crystal & space group & theory & remark & result \\
\hline
SnGe2N4 & #11 & MACE-MPA-0+D3(BJ) (machine-learned potential) & - & unit cell volume (Z = 2) 193.9 Å³ \\
AuAgBiSe3 & #11 & PBEsol & - & unit cell volume 286.2 Å³; number of atoms in the cell 12; volume per atom 23.85 Å³ \\
YNi5B2 & #71 & r2SCAN & - & unit cell volume 176.3 Å³; number of atoms in the cell 16 \\
Ag2GaAlO4 & #164 & MACE-MPA-0 (machine-learned potential) & - & unit-cell volume 96.13 Å³; number of formula units Z 1 \\
cubic SrZrO3 & Pm-3m & PBE & - & unit-cell volume 72.81 Å³; number of formula units Z 1; volume per atom 14.56 Å³ \\
SrMg2N2 & #164 & r2SCAN & - & unit cell volume 71.67 Å³; number of atoms in the cell 5; volume per atom 14.33 Å³ \\
GeHf2C2Sn & #156 & PET-MAD-S 1.6 (machine-learned potential) & - & unit cell volume 110.8 Å³; number of formula units Z 1 \\
3R-Nb2CS2 & - & r2SCAN+rVV10 & - & conventional cell volume (hexagonal axes) 239.8 Å³; number of formula units Z 3; volume per atom 15.99 Å³ \\
ErMg2La & #225 & PBEsol & doubtful: the run may have ended in a false, metastable or unconverged electronic or spin state & unit cell volume (16 atoms) 460.1 Å³ \\
HfSn2PtSe8 & #10 & rev-vdW-DF2 & - & volume of the unit cell (12 atoms) 303.1 Å³; volume per atom 25.26 Å³ \\
Ba2AgB2O6 & #12 & PBEsol & - & volume of the unit cell (Z = 2) 308.1 Å³ \\
YWN3 & #26 & r2SCAN & - & conventional cell volume (10 atoms) 129.5 Å³; volume per atom 12.95 Å³ \\
B3 magnesium oxide & - & PW91 & - & unit cell volume 99.30 Å³; number of formula units Z 4 \\
V4CN3 & #221 & GFN1-xTB (tight binding) & - & unit cell volume (Z = 1) 67.44 Å³ \\
TiFe6Ge6 & #191 & PBE & - & volume of the unit cell (13 atoms) 176.3 Å³ \\
ScMoB4 & #191 & r2SCAN & - & cell volume V (6 atoms) 55.20 Å³ \\
SnTa2O6 & #2 & r2SCAN & - & unit cell volume (Z = 2) 274.1 Å³ \\
NaAu3O4 & #14 & r2SCANh & - & volume of the conventional unit cell (Z = 2) 227.2 Å³; volume per atom 14.20 Å³ \\
WCo2Ni & P4/mmm & PBEsol & - & conventional cell volume (Z = 1) 45.14 Å³ \\
scheelite-type silver pertechnetate & - & PBE & - & cell volume (Z = 4) 350.9 Å³ \\
Tm4Mn4Sn7 & #139 & PBE & - & conventional cell volume (Z = 4) 1299 Å³ \\
CrTaSe4 & #31 & rev-vdW-DF2 & - & unit-cell volume (Z = 2) 261.0 Å³ \\
CaYCuSeS2 & Cmcm & r2SCAN & - & conventional cell volume (24 atoms) 526.3 Å³ \\
samarium chromite & #62 & r2SCAN+D4 & - & conventional cell volume (Z = 4) 224.0 Å³ \\
Sn5Te6 & #2 & r2SCAN & - & cell volume V (Z = 2) 717.9 Å³ \\
2H-VS2 & P63/mmc & rev-vdW-DF2 & - & unit cell volume (6 atoms) 102.2 Å³ \\
HfRh4In3 & #123 & r2SCAN+rVV10 & - & unit cell volume 131.0 Å³; number of formula units Z 1 \\
Sb5Te4 & #164 & r2SCAN+D4 & - & volume of the conventional unit cell (9 atoms) 281.9 Å³ \\
Ba8LaCo & #164 & r2SCAN & - & unit cell volume (20 atoms) 1129 Å³ \\
spinel magnesium thioaluminate & - & r2SCAN+rVV10 & - & conventional cell volume (Z = 8) 1048 Å³ \\
TaCoNiAl5 & #25 & PBEsol & - & unit cell volume 110.0 Å³; number of atoms in the cell 8 \\
Mo3CoP4 & R-3m & r2SCAN+rVV10 & - & cell volume V (hexagonal axes) 342.5 Å³; number of atoms in the cell 24; volume per atom 14.27 Å³ \\